[r²SCAN] Zr4W3 (P6/mmm, No. 191): plasma frequency = 4.03 eV, rms Fermi velocity = 3.80 ×10⁵ m/s, resistivity times mean free path = 13.0 ×10⁻¹⁶ Ω m², lowest plasma frequency = 3.55 eV, highest plasma frequency = 4.25 eV, resistivity times mean free path along best axis = 12.3 ×10⁻¹⁶ Ω m²
[r²SCAN] Zr2SbS (R3m, No. 160): plasma frequency = 4.57 eV, rms Fermi velocity = 5.30 ×10⁵ m/s, resistivity times mean free path = 13.3 ×10⁻¹⁶ Ω m², lowest plasma frequency = 4.54 eV, highest plasma frequency = 4.63 eV, resistivity times mean free path along best axis = 12.9 ×10⁻¹⁶ Ω m²